Compound, Space group, System, Functional, Remark, Result, experiment
scandium titanium nitride Sc5Ti3N8, No. 166, -, DFT-r2SCAN, -, interband ε2 (3 eV) 4.2; interband ε2 (5 eV) 6.9, -
TlGdSe2, R-3m, -, r2SCAN+rVV10, -, vibrational free energy (50 K) 17 meV/atom; vibrational free energy (200 K) -23 meV/atom; vibrational free energy (298 K) -66 meV/atom; vibrational free energy (600 K) -243 meV/atom; vibrational free energy (1000 K) -537 meV/atom, -
LaRhH6, R-3m, -, RPA@r2SCAN, -, formation energy -0.42 eV per atom, -
Cs3RbTe2, P-4m2, -, DFT-HSE06, -, mean electron effective mass 0.33 electron masses, -
platinum indium antimonide PtInSb, No. 129, -, DFT-r2SCAN, -, plasma frequency 5.47 eV; rms Fermi velocity 7.63 ×10⁵ m/s; resistivity times mean free path 13.6 ×10⁻¹⁶ Ω m²; lowest plasma frequency 4.71 eV; highest plasma frequency 5.81 eV; resistivity times mean free path along best axis 12.1 ×10⁻¹⁶ Ω m², -
Ba6PtS, R-3, -, DFT-r2SCAN, -, "electrons per atom (filled shells, Ba 5p) 6.0; band centre from the Fermi level (filled shells, Ba 5p) -14.55 eV; electrons per atom (filled shells, Pt 5d) 9.5; band centre from the Fermi level (filled shells, Pt 5d) -3.01 eV; electrons per atom (filled shells, S 3p) 5.5; band centre from the Fermi level (filled shells, S 3p) -3.69 eV", -
Ru-Rh-Ni compound RuRhNi2, No. 119, -, DFT-r2SCAN, -, density of states within about 0.2 eV of the Fermi level 1.021 states/eV per atom; mean Fermi velocity 3.523 10⁵ m/s, -
GaTiOF5, No. 1, -, "r2SCAN, quasi-harmonic to first order", -, mean linear thermal expansion at 300 K by r2SCAN 22.7 10⁻⁶/K; mean Grüneisen parameter at 300 K by r2SCAN 0.58; thermal pressure coefficient at 300 K by r2SCAN 1.50 MPa/K, -
H3O2, C2/c, -, r2SCAN+rVV10 shifted to the HSE06 gap, -, refractive index at 589 nm (along b) 1.43; refractive index at 589 nm (nearly perpendicular to the bc plane) 1.44; refractive index at 589 nm (at 6° from c) 1.51, -
galena (PbS), -, -, DFT-HSE06, -, TO phonon at Γ 37.9 cm⁻¹, "zone-centre TO phonon = 67 cm⁻¹ (NaCl type, 77 K)"
Ni-Zn compound NiZn6, No. 63, "Al substituting for Zn (Al_{Zn}) (next to 2 Ni and 7 Zn), 1 in 24", DFT (LDA), doubtful: it includes the strain energy of another functional's geometry, substitution energy -0.43 eV, -
Mg4Se3S, No. 215, -, DFT-HSE06, -, volume 25.3 Å³ per atom, -
Pbca HfO2(010) on 4H SiC(11-20), -, -, r2SCAN+rVV10, -, work of separation 4.31 J/m²; shortest distance across 1.66 Å; interface dipole -0.27 eV, -
CsInPu2Cl8, P2/m, -, r2SCAN+U, -, quadrupole coupling size (In) 77.9 MHz; highest NQR line (In) 11.9 MHz, -
Cd4ZnS5, R3m, electrons, r2SCAN with spin–orbit coupling, -, Seebeck coefficient at 900 K (doping 1e+18 per cm³) -412 μV/K; Seebeck coefficient at 900 K (doping 1e+19 per cm³) -222 μV/K; Seebeck coefficient at 900 K (doping 1e+20 per cm³) -81 μV/K, -
Mo4BS8Br3, No. 174, -, r2SCAN+D3, -, volume 21.6 Å³ per atom, -